First-principles data

According to r2SCAN meta-GGA, the Mössbauer hyperfine parameters of 99Ru in Nb-Fe-Ru-Zn compound NbFeRuZn (space group I-4m2) has a δ(Ru) relative to metallic Ru of -0.13 mm/s, a quadrupolar coupling constant at the Ru nucleus of 0.14 mm/s, a V<sub>zz</sub>(Ru) of 1.78 ×10²¹ V/m² and a Ru quadrupolar asymmetry parameter η<sub>Q</sub> of 0.00.
At the r²SCAN+rVV10 level, β-NH<sub>4</sub>CH<sub>2</sub>O<sub>2</sub>N shows an electron DOS mass m<sub>de</sub> of 0.65 mₑ, a conduction-band effective DOS at room temperature of 1.3e+19 cm^-3, an energy separation to the next conduction band of 1.02 eV, a hole effective mass m<sub>h</sub>* of 11 mₑ, a m*<sub>DOS</sub>,h of 18 mₑ and a N<sub>v</sub> at room temperature of 1.9e+21 cm^-3.
According to r²SCAN with spin–orbit coupling, barium zinc silicide (BaZnSi) (space group P6<sub>3</sub>/mmc) (remark: The undoped crystal's own electrons and holes change the coefficient by 10 μV/K or more up to 10²¹ per cm³ at 300 K, up to 10²¹ at 600 K and up to 10²¹ at 900 K, and the second set's often at heavier doping and lower temperature too. Those values, of which some even have their sign reversed, hang on the overlap, and on giving electrons and holes the same relaxation time. r2SCAN can close a real gap. HSE06 gives these bands no gap) has an intrinsic a-axis conductivity normalised by the relaxation time τ at room temperature of 120 ×10¹⁸ per Ω m s, an intrinsic a-axis conductivity normalised by the relaxation time τ at 600 K of 120 ×10¹⁸ per Ω m s, an intrinsic a-axis conductivity normalised by the relaxation time τ at 900 K of 120 ×10¹⁸ per Ω m s, a c-axis electrical conductivity per relaxation time σ/τ of the undoped material at room temperature of 34 ×10¹⁸ per Ω m s, a c-axis electrical conductivity per relaxation time σ/τ of the undoped material at 600 K of 34 ×10¹⁸ per Ω m s and a c-axis electrical conductivity per relaxation time σ/τ of the undoped material at 900 K of 34 ×10¹⁸ per Ω m s.
According to PET-MAD-S 1.6 (machine-learned potential), Co<sub>3</sub>Sc<sub>6</sub>AsP<sub>2</sub> (space group C2) (at 7.5 GPa) has a volume per atom of 15.7 A^3/atom.
According to r²SCAN+U, cesium sodium uranium bromide (Cs<sub>2</sub>NaUBr<sub>6</sub>) (space group Fm-3m) has a mean Bader charge on cesium atoms of 0.89 e, a mean Bader charge on sodium atoms of 0.87 e, a mean Bader charge on uranium atoms of 2.00 e and a mean Bader charge on bromine atoms of -0.78 e.
According to r2SCAN meta-GGA, Zr4GaAsN2 (space group P-6m2) has a V<sub>zz</sub>(Ga) of -16.6 ×10²¹ V/m², a Ga quadrupolar asymmetry parameter η<sub>Q</sub> of 0.00, a modulus of the gallium nuclear quadrupole coupling e²Qq/h of 68.8 MHz, a highest NQR transition frequency for Ga of 34.4 MHz, a V<sub>zz</sub>(As) of -1.05 ×10²¹ V/m² and an As quadrupolar asymmetry parameter η<sub>Q</sub> of 0.00.
At the r2SCAN meta-GGA level, chromium iron carbide (Cr<sub>2</sub>FeC) (space group Pnma) shows a formation energy per atom of 0.13 eV/atom.
At the r2SCAN meta-GGA level, Ti6Ge5 (space group Ibam) shows an average atomic basin volume of titanium from Bader analysis of 11.1 Å3 and an average atomic basin volume of germanium from Bader analysis of 21.6 Å3.
At the r2SCAN meta-GGA level, Rh<sub>4</sub>La<sub>2</sub>Ge<sub>3</sub>As (space group P-4m2) shows a V<sub>zz</sub>(La) of -2.49 ×10²¹ V/m², a La quadrupolar asymmetry parameter η<sub>Q</sub> of 0.49, a modulus of the lanthanum nuclear quadrupole coupling e²Qq/h of 12.4 MHz, a highest NQR transition frequency for La of 2.59 MHz, a V<sub>zz</sub>(As) of -9.06 ×10²¹ V/m² and an As quadrupolar asymmetry parameter η<sub>Q</sub> of 0.00.
At the r²SCAN+rVV10 level, C<sub>11</sub>H<sub>7</sub>Br<sub>2</sub>N<sub>5</sub>O<sub>6</sub> (space group P-1) shows an electron effective mass of 9.00 mₑ.
According to HSE06 hybrid DFT, potassium barium manganese oxide (KBaMnO<sub>4</sub>) (space group Pnma) has a high-frequency dielectric constant of 3.30, a refr. index of 1.82, a Δn of 0.052, a below-bandgap Fresnel reflectance of 0.084 and an electronic polarizability of 12.0 Å³ per formula unit.
According to r²SCAN+U, lithium iron phosphate hydroxide (LiFe(PO<sub>4</sub>)(OH)) (space group P-1) (at 600 K) has a κ<sub>L</sub> along a of 3.0 W/m-K, a κ<sub>L</sub>,b of 3.3 W/m-K and a c-axis lattice thermal conductivity of 2.8 W/m-K.